Q: What does r2SCAN+rVV10 give for Hg$_{3}$Te$_{4}$Tl$_{2}$ [C2/c]?
A: The volume of the conventional unit cell is 1159 Å³, the number of formula units Z is 4 and the volume per atom is 32.19 Å³.

Task: estimate the r2SCAN+rVV10 result for F$_{8}$PaSc [P4/mcc].
Answer: volume of the conventional unit cell (20 atoms) 238.0 Å³

Q: What does GGA-PBEsol give for CCr$_{2}$GeLaSi [P4mm]?
A: The unit-cell volume is 86.67 Å³, the number of atoms in the cell is 6 and the volume per atom is 14.45 Å³.

Task: estimate the r²SCAN result for Pb$_{3}$Y [Pm-3m].
Answer: volume of the unit cell 114.8 Å³ and number of formula units Z 1

Task: estimate the SevenNet-0 (machine-learned potential) result for bismuth titanium aluminum oxide (Bi₂TiAlO₆) [Amm2, no. 38].
Answer: unit cell volume (Z = 2) 247.3 Å³

Q: What does r²SCAN give for Cu$_{3}$Ga$_{3}$Se$_{8}$Si [P-4]?
A: The unit-cell volume is 336.4 Å³, the number of formula units Z is 1 and the volume per atom is 22.43 Å³.

Q: What does GFN1-xTB (tight binding) give for Ga$_{3}$InP$_{4}$ [P3m1]?
A: The volume of the unit cell is 185.2 Å³ and the number of formula units Z is 1.

Task: estimate the r²SCAN result for C$_{2}$W$_{3}$ [Cmcm].
Answer: unit cell volume (20 atoms) 228.5 Å³